Simulation summary

We ran DFT (PBEsol) on YScP2O8 (space group I-4m2, No. 119) and found that its entropy at 298.15 K is 180.6 J/(mol K), its long-wavelength refractive index (mean over directions) is 1.899 and its birefringence (extraordinary less ordinary index) is 0.134. When 2H-AgInO2 (space group P63/mmc, No. 194) is calculated with DFT (PBEsol), the entropy at 298.15 K is 107.60 J/(mol K). We ran PET-OMAD-S (machine-learned potential) on CsInSe2 (space group I4/mcm, No. 140) and found that its entropy at 298.15 K is 185.08 J/(mol K). When NbC (space group P63/mmc, No. 194) is calculated with PET-OMAD-S (machine-learned potential), the entropy at 298.15 K is 33.54 J/(mol K). In the lab, NbC (Fm-3m) shows a standard entropy of 35.4 J/(mol K) (298 K). When BaAuAs (space group P63/mmc, No. 194) is calculated with DFT (PBEsol), the entropy at 298.15 K is 139.92 J/(mol K). We ran DFT (PBEsol) on InBNAs (space group R3m, No. 160) and found that its entropy at 298.15 K is 79.88 J/(mol K). When NbVN2 (space group P-6m2, No. 187) is calculated with DFT (PBEsol), the entropy at 298.15 K is 50.96 J/(mol K). When SrZn5 (space group P6/mmm) is calculated with PET-OMAD-S (machine-learned potential), the entropy at 298.15 K is 240.36 J/(mol K). When sudburyite (PdSb) is calculated with DFT (PBEsol), the entropy at 298.15 K is 84.16 J/(mol K). We ran PET-OMAD-S (machine-learned potential) on InBNSb (space group R3m, No. 160) and found that its entropy at 298.15 K is 93.32 J/(mol K). We ran PET-OMAD-S (machine-learned potential) on TlYS2 (space group R-3m, No. 166) and found that its entropy at 298.15 K is 158.12 J/(mol K). When In4As3Sb (space group P3m1, No. 156) is calculated with PET-OMAD-S (machine-learned potential), the entropy at 298.15 K is 329.84 J/(mol K).